| formula | space group | case | theory | remark | result |
|---|---|---|---|---|---|
| Au8Al3 | R-3c | Si_{Al} (site 3 of 3), 1 in 12 | vdW-DF-cx | - | electronic density of states near the Fermi level (within about 0.4 eV) 0.205 states/eV per atom |
| WAl12 | Im-3 | Sn_{Al}, 1 in 24 | PBEsol | - | electronic density of states near the Fermi level (within about 0.4 eV) 0.310 states/eV per atom |
| TaNb2Fe8Al | P3m1 | Cu_{Fe} (site 2 of 4), 1 in 24 | r²SCAN+rVV10 | - | electronic density of states near the Fermi level (within about 0.4 eV) 0.771 states/eV per atom; degree of spin polarisation around E_F 15.16 %; net spin magnetisation per cell 43.79 μ_B; highest spin moment of any atom 2.466 μ_B |
| Sr3TaGa2O9 | P-3m1 | neutral V_{Sr} (site 1 of 2), 30-atom cell | optB88-vdW | - | electronic density of states near the Fermi level (within about 0.4 eV) 0.636 states/eV per atom |
| In4Al2N3Sb3 | P3m1 | at 1.5 GPa | rev-vdW-DF2 | - | electronic density of states near the Fermi level (within about 0.4 eV) 0.361 states/eV per atom |
| La4LuZr3Bi2Sb2 | C2 | - | r²SCAN+D3(BJ)-ATM | - | electronic density of states near the Fermi level (within about 0.4 eV) 1.196 states/eV per atom |
| 1T-PtSe2 | - | Si_{Se}, 1 in 18 | HSE06+D3(BJ) | - | electronic density of states near the Fermi level (within about 0.4 eV) 0.082 states/eV per atom |
| Ti6PtSn2 | P-62m | neutral Ti_{i}, 27-atom cell | HLE17 | - | electronic density of states near the Fermi level (within about 0.4 eV) 1.262 states/eV per atom |
| ordered V3Sn0.5Ge0.5 | Pm-3 | - | HSE06 | - | electronic density of states near the Fermi level (within about 0.4 eV) 0.893 states/eV per atom; highest Γ-point phonon frequency of the simulation cell 285.0 1/cm; energy of mixing ΔE_mix (reference states: V3Sn and V3Ge, both in space group Pm-3n) 24.10 meV/atom |
| Ti5Mo3C2N2 | C2 | - | optB88-vdW | - | electronic density of states near the Fermi level (within about 0.4 eV) 0.643 states/eV per atom |
| TiAu3 | Fmmm | - | r²SCAN | - | electronic density of states near the Fermi level (within about 0.4 eV) 0.682 states/eV per atom |
| Co2Cu5Ni5 | C2/m | +1.5% biaxial strain in the (001) plane | HSE06 | doubtful: the average over energy may be far from the value at the Fermi level itself, and can even change the other way | electronic density of states near the Fermi level (within about 0.4 eV) 0.268 states/eV per atom |
| Ca4Zn2Ni3Ru | Cm | - | HISS | - | electronic density of states near the Fermi level (within about 0.4 eV) 0.322 states/eV per atom; energy of mixing ΔE_mix (reference states: Ca2ZnNi2 and Ca2ZnRu2, both in space group Immm) 51.78 meV/atom |
| 2H-NbSe2 | P6_3/mmc | - | optB88-vdW | - | electronic density of states near the Fermi level (within about 0.4 eV) 0.742 states/eV per atom |
| SrCu2O3 | Cmmm | Ag_{Cu}, 1 in 12 | HSE06 | - | electronic density of states near the Fermi level (within about 0.4 eV) 0.227 states/eV per atom |
| V4ZrS5Se5 | P3m1 | - | rVV10 | - | electronic density of states near the Fermi level (within about 0.4 eV) 0.680 states/eV per atom; degree of spin polarisation around E_F 57.55 %; highest spin moment of any atom 1.119 μ_B |
| MnPd11 | Immm | Ni_{Pd} (site 2 of 5), 1 in 33 | r²SCAN | not the ground state | electronic density of states near the Fermi level (within about 0.4 eV) 1.085 states/eV per atom; degree of spin polarisation around E_F -26.01 %; net spin magnetisation per cell 24.73 μ_B; highest spin moment of any atom 4.264 μ_B |
| TaNbMo6 | P4/mmm | Cr substituting for Nb, 1 in 4 | r²SCAN | - | electronic density of states near the Fermi level (within about 0.4 eV) 0.485 states/eV per atom |
| NbVMo6 | Amm2 | Zr substituting for Nb, 1 in 4 | OFR2 | - | electronic density of states near the Fermi level (within about 0.4 eV) 0.554 states/eV per atom |
| C40 NbGe2 | - | - | AM05 | - | electronic density of states near the Fermi level (within about 0.4 eV) 0.353 states/eV per atom |
| nine-layer rhombohedral BaRuO3 | - | Pt_{Ru} (site 1 of 2), 1 in 6 | TM | - | electronic density of states near the Fermi level (within about 0.4 eV) 0.578 states/eV per atom |
| TaNi | Pmma | - | r²SCAN+rVV10 | - | electronic density of states near the Fermi level (within about 0.4 eV) 0.844 states/eV per atom |
| Cr2GaC MAX phase | P63/mmc | Pb substituting for Ga, 12.5% Pb | PBEsol | - | electronic density of states near the Fermi level (within about 0.4 eV) 0.909 states/eV per atom; degree of spin polarisation around E_F 0.34 %; highest spin moment of any atom 0.582 μ_B |
| Pt2InF8 | C2/m | +1% biaxial strain in the (010) plane | r²SCAN | - | electronic density of states near the Fermi level (within about 0.4 eV) 0.215 states/eV per atom |
| Au5Sn | R32 | - | r²SCAN-L | - | electronic density of states near the Fermi level (within about 0.4 eV) 0.293 states/eV per atom |
| Bi3RuSc2O9 | P-3m1 | on the lattice of Bi3RuFe2O9 | r²SCAN | - | electronic density of states near the Fermi level (within about 0.4 eV) 0.269 states/eV per atom; degree of spin polarisation around E_F -67.32 %; highest spin moment of any atom 0.900 μ_B |
| Au2Cu | P-62m | neutral N_{i}, 27-atom cell | PBEsol | - | electronic density of states near the Fermi level (within about 0.4 eV) 0.316 states/eV per atom |
| B1 CdO | - | - | rVV10 | - | electronic density of states near the Fermi level (within about 0.4 eV) 0.337 states/eV per atom; highest Γ-point phonon frequency of the simulation cell 421.2 1/cm |
| Ti6NbAl5 | P2/m | +1.5% shear strain between [100] and [010] | PBEsol | - | electronic density of states near the Fermi level (within about 0.4 eV) 0.837 states/eV per atom; strain energy per atom 0.963 meV/atom; σ_shear 1.348 GPa |
| ordered Sn0.4Ge0.6 | Cm | neutral Ge_{Sn} (site 1 of 4), 30-atom cell | r²SCAN | - | electronic density of states near the Fermi level (within about 0.4 eV) 0.048 states/eV per atom |
| GaB2N2P | P3m1 | on the lattice of AlB2N2P | rVV10 | doubtful | electronic density of states near the Fermi level (within about 0.4 eV) 0.108 states/eV per atom |
| MoP2 | Cmc2_1 | Ce_{Mo}, 1 in 12 | r²SCAN | - | electronic density of states near the Fermi level (within about 0.4 eV) 0.271 states/eV per atom |